Simulation summary

## VWRh2 [P4/mmm]
DFT-r2SCAN results
absorptive part of the interband relative permittivity at 0.5 eV: 23
absorptive part of the interband relative permittivity at 0.75 eV: 12
absorptive part of the interband relative permittivity at 1 eV: 15
absorptive part of the interband relative permittivity at 1.25 eV: 29
absorptive part of the interband relative permittivity at 1.5 eV: 34
absorptive part of the interband relative permittivity at 2 eV: 46

## tetragonal intermetallic Fe$_{2}$Rh [P4/mmm, no. 123]
DFT-r2SCAN results
absorptive part of the interband relative permittivity at 0.5 eV: 41
absorptive part of the interband relative permittivity at 0.75 eV: 50
absorptive part of the interband relative permittivity at 1 eV: 38
absorptive part of the interband relative permittivity at 1.25 eV: 29
absorptive part of the interband relative permittivity at 1.5 eV: 24
absorptive part of the interband relative permittivity at 2 eV: 26

## orthorhombic intermetallic W$_{2}$Mo [Fmmm, no. 69]
DFT-r2SCAN results
absorptive part of the interband relative permittivity at 0.5 eV: 26
absorptive part of the interband relative permittivity at 0.75 eV: 27
absorptive part of the interband relative permittivity at 1 eV: 22
absorptive part of the interband relative permittivity at 1.25 eV: 18
absorptive part of the interband relative permittivity at 1.5 eV: 19
absorptive part of the interband relative permittivity at 2 eV: 28

## tetragonal intermetallic TiPd$_{6}$Tl [P4/mmm, no. 123]
DFT-r2SCAN results
absorptive part of the interband relative permittivity at 3 eV: 17
absorptive part of the interband relative permittivity at 5 eV: 6.0

## tetragonal intermetallic Sr$_{3}$ScZn$_{4}$ [P4/mmm, no. 123]
DFT-r2SCAN results
absorptive part of the interband relative permittivity at 3 eV: 6.4
absorptive part of the interband relative permittivity at 5 eV: 4.5

## MgAu3Ga [Pmmn]
DFT-r2SCAN results
absorptive part of the interband relative permittivity at 0.5 eV: 80
absorptive part of the interband relative permittivity at 0.75 eV: 43
absorptive part of the interband relative permittivity at 1 eV: 26
absorptive part of the interband relative permittivity at 1.25 eV: 18
absorptive part of the interband relative permittivity at 1.5 eV: 13
absorptive part of the interband relative permittivity at 2 eV: 16

## hexagonal tantalum indium boride Ta$_{2}$InB [P6$_{3}$/mmc, no. 194]
DFT-r2SCAN results
absorptive part of the interband relative permittivity at 0.5 eV: 27
absorptive part of the interband relative permittivity at 0.75 eV: 33
absorptive part of the interband relative permittivity at 1 eV: 29
absorptive part of the interband relative permittivity at 1.25 eV: 26
absorptive part of the interband relative permittivity at 1.5 eV: 22
absorptive part of the interband relative permittivity at 2 eV: 16

## La2CuGa3 [P-6m2]
DFT-r2SCAN results
absorptive part of the interband relative permittivity at 3 eV: 9.8
absorptive part of the interband relative permittivity at 5 eV: 9.0

## rhombohedral intermetallic BaRhCu$_{2}$ [R3m, no. 160]
DFT-r2SCAN results
absorptive part of the interband relative permittivity at 0.5 eV: 20
absorptive part of the interband relative permittivity at 0.75 eV: 19
absorptive part of the interband relative permittivity at 1 eV: 18
absorptive part of the interband relative permittivity at 1.25 eV: 15
absorptive part of the interband relative permittivity at 1.5 eV: 13
absorptive part of the interband relative permittivity at 2 eV: 17

## tetragonal intermetallic TiRhPtSn [I$\bar{4}$m2, no. 119]
DFT-r2SCAN results
absorptive part of the interband relative permittivity at 0.5 eV: 50
absorptive part of the interband relative permittivity at 0.75 eV: 38
absorptive part of the interband relative permittivity at 1 eV: 27
absorptive part of the interband relative permittivity at 1.25 eV: 26
absorptive part of the interband relative permittivity at 1.5 eV: 23
absorptive part of the interband relative permittivity at 2 eV: 21

## SrNi2Al [P63/mmc]
DFT-r2SCAN results
absorptive part of the interband relative permittivity at 0.5 eV: 13
absorptive part of the interband relative permittivity at 0.75 eV: 5.4
absorptive part of the interband relative permittivity at 1 eV: 21
absorptive part of the interband relative permittivity at 1.25 eV: 15
absorptive part of the interband relative permittivity at 1.5 eV: 12
absorptive part of the interband relative permittivity at 2 eV: 10

## tetragonal magnesium iridium silicide Mg$_{3}$Ir$_{5}$Si$_{2}$ [P4/mbm, no. 127]
DFT-r2SCAN results
absorptive part of the interband relative permittivity at 0.5 eV: 98
absorptive part of the interband relative permittivity at 0.75 eV: 62
absorptive part of the interband relative permittivity at 1 eV: 29
absorptive part of the interband relative permittivity at 1.25 eV: 16
absorptive part of the interband relative permittivity at 1.5 eV: 15
absorptive part of the interband relative permittivity at 2 eV: 13

## rhombohedral intermetallic Zr$_{2}$RuZn$_{3}$ [R$\bar{3}$m, no. 166]
DFT-r2SCAN results
absorptive part of the interband relative permittivity at 0.5 eV: 69
absorptive part of the interband relative permittivity at 0.75 eV: 49
absorptive part of the interband relative permittivity at 1 eV: 43
absorptive part of the interband relative permittivity at 1.25 eV: 31
absorptive part of the interband relative permittivity at 1.5 eV: 26
absorptive part of the interband relative permittivity at 2 eV: 22

## tetragonal intermetallic Ba$_{2}$Au$_{5}$Ga$_{2}$ [P4/mmm, no. 123]
DFT-r2SCAN results
absorptive part of the interband relative permittivity at 0.5 eV: 45
absorptive part of the interband relative permittivity at 0.75 eV: 36
absorptive part of the interband relative permittivity at 1 eV: 22
absorptive part of the interband relative permittivity at 1.25 eV: 14
absorptive part of the interband relative permittivity at 1.5 eV: 10
absorptive part of the interband relative permittivity at 2 eV: 11

## tetragonal magnesium zirconium arsenide MgZrAs [P4/nmm, no. 129]
DFT-r2SCAN results
absorptive part of the interband relative permittivity at 0.5 eV: 8.4
absorptive part of the interband relative permittivity at 0.75 eV: 8.2
absorptive part of the interband relative permittivity at 1 eV: 8.7
absorptive part of the interband relative permittivity at 1.25 eV: 10
absorptive part of the interband relative permittivity at 1.5 eV: 15
absorptive part of the interband relative permittivity at 2 eV: 12

## BaScP [P4/nmm]
r2SCAN+rVV10 results
absorptive part of the interband relative permittivity at 0.5 eV: 30
absorptive part of the interband relative permittivity at 0.75 eV: 21
absorptive part of the interband relative permittivity at 1 eV: 13
absorptive part of the interband relative permittivity at 1.25 eV: 8.3
absorptive part of the interband relative permittivity at 1.5 eV: 6.6
absorptive part of the interband relative permittivity at 2 eV: 4.5

## hexagonal intermetallic MgAu$_{2}$Ga$_{2}$ [P6$_{3}$/mmc, no. 194]
DFT-r2SCAN results
absorptive part of the interband relative permittivity at 3 eV: 9.1
absorptive part of the interband relative permittivity at 5 eV: 4.1

## PrRh2B2C [I4/mmm]
DFT-r2SCAN results
absorptive part of the interband relative permittivity at 0.5 eV: 27
absorptive part of the interband relative permittivity at 0.75 eV: 25
absorptive part of the interband relative permittivity at 1 eV: 21
absorptive part of the interband relative permittivity at 1.25 eV: 20
absorptive part of the interband relative permittivity at 1.5 eV: 17
absorptive part of the interband relative permittivity at 2 eV: 17

## Mg3NiAu4 [P4/mmm]
DFT-r2SCAN results
absorptive part of the interband relative permittivity at 3 eV: 5.5
absorptive part of the interband relative permittivity at 5 eV: 3.3

## tetragonal Pd$_{7}$InAs$_{2}$Te$_{2}$ [I4/mmm, no. 139]
DFT-r2SCAN results
absorptive part of the interband relative permittivity at 3 eV: 8.6
absorptive part of the interband relative permittivity at 5 eV: 4.6

## orthorhombic intermetallic Ba$_{2}$Au$_{3}$Al$_{5}$ [Ibam, no. 72]
DFT-r2SCAN results
absorptive part of the interband relative permittivity at 0.5 eV: 70
absorptive part of the interband relative permittivity at 0.75 eV: 38
absorptive part of the interband relative permittivity at 1 eV: 33
absorptive part of the interband relative permittivity at 1.25 eV: 29
absorptive part of the interband relative permittivity at 1.5 eV: 23
absorptive part of the interband relative permittivity at 2 eV: 13

## orthorhombic magnesium copper silicide MgCu$_{2}$Si [Cmcm, no. 63]
DFT-r2SCAN results
absorptive part of the interband relative permittivity at 0.5 eV: 43
absorptive part of the interband relative permittivity at 0.75 eV: 25
absorptive part of the interband relative permittivity at 1 eV: 21
absorptive part of the interband relative permittivity at 1.25 eV: 22
absorptive part of the interband relative permittivity at 1.5 eV: 22
absorptive part of the interband relative permittivity at 2 eV: 20

## monoclinic Ag$_{2}$BiAsTe$_{4}$ [P2/m, no. 10]
r2SCAN+rVV10 results
absorptive part of the interband relative permittivity at 3 eV: 13
absorptive part of the interband relative permittivity at 5 eV: 1.6

## cubic intermetallic ScIr$_{2}$Al [Fm$\bar{3}$m, no. 225]
DFT-r2SCAN results
absorptive part of the interband relative permittivity at 3 eV: 7.8
absorptive part of the interband relative permittivity at 5 eV: 19

## rhombohedral intermetallic Sc$_{4}$PdZnAl$_{2}$ [R$\bar{3}$m, no. 166]
DFT-r2SCAN results
absorptive part of the interband relative permittivity at 0.5 eV: 57
absorptive part of the interband relative permittivity at 0.75 eV: 26
absorptive part of the interband relative permittivity at 1 eV: 18
absorptive part of the interband relative permittivity at 1.25 eV: 19
absorptive part of the interband relative permittivity at 1.5 eV: 19
absorptive part of the interband relative permittivity at 2 eV: 16

## tetragonal intermetallic NpFeRh$_{2}$ [P4/mmm, no. 123]
DFT-r2SCAN results
absorptive part of the interband relative permittivity at 0.5 eV: 45
absorptive part of the interband relative permittivity at 0.75 eV: 33
absorptive part of the interband relative permittivity at 1 eV: 29
absorptive part of the interband relative permittivity at 1.25 eV: 25
absorptive part of the interband relative permittivity at 1.5 eV: 25
absorptive part of the interband relative permittivity at 2 eV: 21

## monoclinic titanium niobium sulfide Ti$_{2}$NbS$_{6}$ [C2/m, no. 12]
r2SCAN+rVV10 results
absorptive part of the interband relative permittivity at 0.5 eV: 3.2
absorptive part of the interband relative permittivity at 0.75 eV: 6.5
absorptive part of the interband relative permittivity at 1 eV: 7.5
absorptive part of the interband relative permittivity at 1.25 eV: 7.6
absorptive part of the interband relative permittivity at 1.5 eV: 9.7
absorptive part of the interband relative permittivity at 2 eV: 13

## Ag6InAl [P4/mmm]
DFT-r2SCAN results
absorptive part of the interband relative permittivity at 0.5 eV: 26
absorptive part of the interband relative permittivity at 0.75 eV: 29
absorptive part of the interband relative permittivity at 1 eV: 11
absorptive part of the interband relative permittivity at 1.25 eV: 9.7
absorptive part of the interband relative permittivity at 1.5 eV: 13
absorptive part of the interband relative permittivity at 2 eV: 7.5

## Sc6PSe3S2 [C2/m]
DFT-r2SCAN results
absorptive part of the interband relative permittivity at 0.5 eV: 43
absorptive part of the interband relative permittivity at 0.75 eV: 17
absorptive part of the interband relative permittivity at 1 eV: 8.0
absorptive part of the interband relative permittivity at 1.25 eV: 17
absorptive part of the interband relative permittivity at 1.5 eV: 12
absorptive part of the interband relative permittivity at 2 eV: 4.7

## tetragonal barium palladium gallium silicide Ba$_{2}$Pd$_{4}$Ga$_{3}$Si [P$\bar{4}$m2, no. 115]
DFT-r2SCAN results
absorptive part of the interband relative permittivity at 3 eV: 5.6
absorptive part of the interband relative permittivity at 5 eV: 5.7

## tetragonal intermetallic LiZrPd [P4/nmm, no. 129]
DFT-r2SCAN results
absorptive part of the interband relative permittivity at 3 eV: 9.0
absorptive part of the interband relative permittivity at 5 eV: 8.1

## tetragonal intermetallic CaSc$_{4}$Ir$_{5}$ [P4/mmm, no. 123]
DFT-r2SCAN results
absorptive part of the interband relative permittivity at 3 eV: 5.4
absorptive part of the interband relative permittivity at 5 eV: 16